Computed values

Q: What does BEEF-vdW give for Cr2NiSn3 [Cmmm]?
A: The magnetic moment is 0.94 μB/atom.